First-principles data

At the r2SCAN level, Ba₆Au₂Sc₂HfO₁₀ (I4/mmm) shows a unit-cell volume (Z = 2) of 805.1 Å³.
At the PBEsol level, Cd2SnO4 (C2/m) shows a unit-cell volume (Z = 2) of 187.3 Å³ and a volume per atom of 13.38 Å³.
According to PBEsol, Cr₄C₃ (C2/m) has a unit-cell volume (Z = 2) of 128.1 Å³.
According to PBEsol, Hf2C (R-3m) has a unit-cell volume (hexagonal axes) of 144.0 Å³ and a number of atoms in the cell of 9.
At the PET-MAD-S 1.6 (machine-learned potential) level, HgZnSe₂ (P6₃mc) shows a unit-cell volume of 208.8 Å³, a number of formula units Z of 2 and a volume per atom of 26.10 Å³.
According to HSE06, Ca2MgAg4Zn3 (P-4m2) has a unit-cell volume of 215.4 Å³ and a number of formula units Z of 1.
According to PBEsol, Ca2SnS4 (Pbam) has a unit-cell volume (Z = 2) of 311.3 Å³.
At the PBEsol level, Sc₃TiSn₂N₂ (P3m1) shows a unit-cell volume of 126.7 Å³ and a number of formula units Z of 1.